Simulation summary

## Ca3 Sr7 in #12
r²SCAN results
elastic constant (C44): 15.1 GPa
elastic constant (C55): 13.8 GPa
elastic constant (C66): 15.1 GPa
elastic constant (C15): -4.1 GPa
elastic constant (C25): 0.1 GPa
elastic constant (C35): 3.9 GPa

## Br3 Cs1 in #62, p-type transport
HSE06 + SOC results
Seebeck coefficient at 900 K (doping 1e+18 per cm³): 770 μV/K
Seebeck coefficient at 900 K (doping 1e+19 per cm³): 572 μV/K
Seebeck coefficient at 900 K (doping 1e+20 per cm³): 373 μV/K
Seebeck coefficient at 900 K (doping 1e+21 per cm³): 170 μV/K

## Cr2 Ge1 O11 Sc2(0001) slab in #148
r²SCAN+rVV10 results
surface semilocal ionisation energy: 9.24 eV
surface semilocal electron affinity: 7.12 eV

## Cd3 Mg1 Sb4 in #7, temperature: 600, bands: hse06, carriers: holes, doping: 19
AMSET without the carriers' screening of phonons (r²SCAN's bands fitted to HSE06's, with spin-orbit coupling) results
mobility of holes at 600 K by AMSET: 105 cm²/(V s)
mobility of holes at 600 K by AMSET along the second-best axis: 56 cm²/(V s)
share of polar phonons in the pure crystal's scattering of holes at 600 K: 98 %
rate at which polar phonons scatter holes in the pure crystal at 600 K: 53.7 per ps
mobility with 10¹⁹ holes per cm³ at 600 K by AMSET: 89 cm²/(V s)
conductivity with 10¹⁹ holes per cm³ at 600 K by AMSET: 142 S/cm

## F6 Na1 Ru1 Tl2 in #225
HSE results
computed least direct gap: 2.72 eV

## Cu2 Ga3 La2 in #63
r²SCAN results
permittivity at 633 nm (ε1): -0.71
permittivity at 633 nm (ε2): 19

## ScNbB4 in Immm, dilute Zn solute
r²SCAN results
remark: it replaces Sc; with a chemical potential of -3.29 eV for the replaced atom
heat of solution from its element: 1.23 eV

## Au7 Mg2 Pd2 in #71
r²SCAN results
resistivity times mean free path along worst axis: 20.7 ×10⁻¹⁶ Ω m²

## Y4Zr in I4/m
r²SCAN results
plasma frequency: 2.64 eV
rms Fermi velocity: 2.83 ×10⁵ m/s
resistivity times mean free path: 21.4 ×10⁻¹⁶ Ω m²
lowest plasma frequency: 2.21 eV
highest plasma frequency: 3.33 eV
resistivity times mean free path along best axis: 13.3 ×10⁻¹⁶ Ω m²

## anatase TiO₂ in #141, native oxygen interstitial
DD-RSH-CAM results
remark: further charges may be stable
transition level above valence band (+3/+2): 1.50 eV
transition level below conduction band (+3/+2): 3.15 eV
transition level above valence band (+2/0): 1.88 eV
transition level below conduction band (+2/0): 2.77 eV
transition level above valence band (0/-2): 3.63 eV
transition level below conduction band (0/-2): 1.02 eV

## tetragonal GeO₂, nitrogen substitutional on oxygen neighboring a hydrogen interstitial defect
PBE0 results
metastable transition level above valence band (+2/+1): 0.53 eV

## Ca2 Ce3 N6 Pu1 in #12
r²SCAN results
volume: 16 Å³/atom

## Fe1 Y2 in #139
r²SCAN+rVV10 results
reflectance (450 nm): 44 %
reflectance (550 nm): 53 %
reflectance (633 nm): 54 %
reflectance (650 nm): 54 %

## Cr2AlB2 in Cmmm
r²SCAN + SOC results
orbital moments (spins along [−0.07 1 0], Cr): 0.003 μB
orbital moments (spins along [1 0 0], Cr): 0.003 μB

## Cu2 Ga2 Se3 Te1(111̄) slab in #5
r²SCAN+rVV10 results
surface semilocal electron affinity: 4.39 eV
surface semilocal ionisation energy: 5.00 eV

## TaTe2 in Pnma
r²SCAN+rVV10 results
exfoliation energy: 32.2 meV/Å²
exfoliation energy: 128 meV/atom
layer states at Fermi level: 0.56 per eV per atom
layer work function: 5.01 eV
layer thickness between outermost nuclei: 4.08 Å